Computed values

Crystal & Space group & Case & Theory & Remark & Result \\
\hline
Ag$_{2}$MgSnS$_{4}$ & P-42m, no. 111 & vacant tin site (Vac$_{\mathrm{Sn}}$), Δμ at the growth limit of lowest defect ΔH$_{f}$ & r2SCAN with HSE06 band edges & further charges may be stable & formation energy for E$_{F}$ in the middle of the band gap 2.81 eV \\
HfSSe & P3m1, no. 156 & (0001)-plane biaxial strain: -4.5%, cell clamped out of plane & HSE06+D3(BJ) & - & calculated minimum direct band gap 1.881 eV \\